DFT results

At the HSEsol level, Mg2RhAu4 in I4/mmm, No. 139 shows a unit cell volume of 246.3 Å³ and a number of atoms in the cell of 14.
According to r2SCAN+rVV10, C14H20N2O2 in P21 has a cell volume (76 atoms) of 601.2 Å³.
According to PBEsol, In6AsSb5 in Pmm2, No. 25 has a cell volume V (12 atoms) of 402.1 Å³.
At the r2SCAN level, tolovkite (IrSbS) in P213 shows a unit cell volume (12 atoms) of 224.0 Å³.
At the PBE level, CaCl2-type vanadium dioxide in Pnnm, No. 58 shows a cell volume of 59.85 Å³, a number of formula units Z of 2 and a volume per atom of 9.975 Å³.
At the PBEsol level, Nd4InSbS9 in P43212, No. 96 shows a conventional cell volume of 2788 Å³ and a number of formula units Z of 8.
At the r2SCAN level, Ti3CoPt2Si3 in P3m1, No. 156 shows a conventional cell volume of 146.6 Å³, a number of atoms in the cell of 9 and a volume per atom of 16.29 Å³.
According to r2SCAN, Y2Ir2Sn in C2/c, No. 15 has a conventional cell volume of 431.4 Å³ and a number of atoms in the cell of 20.
According to SevenNet-0 (machine-learned potential), CdHg2Zn2S5 in R3m, No. 160 has a unit cell volume (hexagonal axes) of 722.3 Å³, a number of formula units Z of 3 and a volume per atom of 24.08 Å³.
At the PET-OMAD-S (machine-learned potential) level, ordered Hf0.625Zr0.375N in Cm, No. 8 shows a unit cell volume of 368.7 Å³, a number of atoms in the cell of 32 and a volume per atom of 11.52 Å³.
According to PET-OMat-S (machine-learned potential), RhNiAs in P4/nmm, No. 129 has a conventional cell volume (Z = 2) of 80.17 Å³.
According to r2SCAN+rVV10, BaPd2Ge in Pmmn, No. 59 has a cell volume (Z = 2) of 185.3 Å³.
At the r2SCAN level, VMo3C3 in Pm-3m, No. 221 shows a volume of the conventional unit cell of 76.30 Å³ and a number of atoms in the cell of 7.
At the PBE level, LuCuSn in F-43m, No. 216 shows a unit cell volume (12 atoms) of 261.5 Å³.
At the r2SCAN+U level, CaMnO3 in I4/mmm shows a unit cell volume of 413.2 Å³ and a number of formula units Z of 8.
At the PET-OMat-S (machine-learned potential) level, GaIn3N4 in Cm, No. 8 shows a cell volume V of 239.2 Å³ and a number of formula units Z of 2.